DFT results

Compound  Symmetry  Functional  Result
BaSrHf3S8  Cm, No. 8  MACE-MPA-0 (machine-learned potential)  bulk modulus 51 GPa
CsBeAuS2  Cmme, No. 67  r²SCAN+rVV10  electric field gradient (EFG) Vzz at cesium nuclei 5.19 ×10²¹ V/m²; Cs quadrupolar asymmetry parameter ηQ 0.43; modulus of the cesium nuclear quadrupole coupling e²Qq/h 0.431 MHz; maximum cesium nuclear quadrupole resonance (NQR) frequency 0.090 MHz; electric field gradient (EFG) Vzz at beryllium nuclei -0.088 ×10²¹ V/m²; Be quadrupolar asymmetry parameter ηQ 0.58
Y2Cu3Al9  C2/c  r2SCAN  atomic volume 16.7 Å³ per atom
MnMoF6  P-1  r²SCAN+U  shear modulus μ 18.5 GPa; elastic modulus (E) 41.0 GPa; negative ratio of transverse to axial strain 0.10; density 3.87 g/cm³; B 12.9 GPa; elastic anisotropy index Aᵁ 5.4